Zr₂N₂O in C2/m, no. 12 | PBEsol | unit cell volume 288.8 Å³ | number of atoms in the cell 20 | volume per atom 14.44 Å³
SnGeS2 in R-3m | SevenNet-l3i5 (machine-learned potential) | unit cell volume (hexagonal axes) 271.9 Å³ | number of formula units Z 3
Mg3CdH8 in Cmmm | SevenNet-0 (machine-learned potential) | unit cell volume 245.0 Å³ | number of atoms in the cell 24
Sr₂CaAg in Pnma, no. 62 | r²SCAN | unit cell volume (16 atoms) 643.7 Å³
Cs2LiYF6 in Fm-3m | r²SCAN | unit cell volume 681.2 Å³ | number of atoms in the cell 40
WMoS₂Se₂ in P6̄m2, no. 187 | CHGNet 0.3.0+D3(BJ) (machine-learned potential) | unit cell volume 112.2 Å³ | number of formula units Z 1 | volume per atom 18.70 Å³
bunsenite (NiO) | r2SCAN+rVV10 (remark: not the ground state) | unit cell volume (Z = 4) 72.81 Å³
InGa2P3 in I-4m2 | PBEsol | unit cell volume 261.1 Å³ | number of formula units Z 2